NaAuSe2 [P21/c]
functional: DFT (r2SCAN)
stiffness matrix element C46: 3.2 GPa

Li2ThCl8 [C2/m]
functional: r²SCAN+rVV10
m_h* (21° from c*): 1.4 m₀
m*_h,b: 4.5 m₀
hole effective mass along a direction 4° from [10−1]: 12 m₀

Cs2NaTlCl4 [P2/m]
functional: r²SCAN+rVV10
principal component of the electric field gradient at the sodium site: 0.36 ×10²¹ V/m²
EFG asymmetry parameter η at the Na site: 0.35
Na NQCC (absolute value): 0.915 MHz
highest-frequency Na NQR line: 0.467 MHz
principal component of the electric field gradient at the thallium site: 5.41 ×10²¹ V/m²
EFG asymmetry parameter η at the Tl site: 0.78

Mn5Co3 [P4/mmm], (111)-oriented surface
functional: DFT (r2SCAN)
surface energy γ: 2.34 J/m2